1. Ta3B2Al (space group C2/m, no. 12): PET-MAD-S 1.6 (machine-learned potential) cell volume V (12 atoms) 167.6 Å³
2. RbLiCu2Cl4 (space group I222, no. 23): r²SCAN+rVV10 unit-cell volume (16 atoms) 386.9 Å³, volume per atom 24.18 Å³